Computed values

tetragonal Sc2NiPd in P4/mmm, No. 123, 2/2 superlattice; SevenNet-l3i5 (machine-learned potential); enthalpy of formation -0.71 eV per atom
monoclinic MgH4O2Br2 in C2/m, No. 12; OFR2; enthalpy of formation -1.27 eV per atom
orthorhombic Zn3ScN3 in Pnma, No. 62; DFT (r2SCAN); enthalpy of formation -0.54 eV per atom
rhombohedral Tl2VTe3O12 in R-3m, No. 166; DFT (r2SCAN); enthalpy of formation -1.32 eV per atom
trigonal Ta4Zr2C3 in P31m, No. 157; r2SCAN+SOC; enthalpy of formation -0.68 eV per atom
PbSn4Te5 in R-3m; rSCAN (remark: doubtful: it includes the strain energy of another functional's geometry); enthalpy of formation -0.30 eV per atom
trigonal Sn2ZrSe4Te2 in P-3m1, No. 164; r2SCAN+D3(BJ); enthalpy of formation -0.68 eV per atom
Zn2SeTe in P3m1; GAM; enthalpy of formation -0.41 eV per atom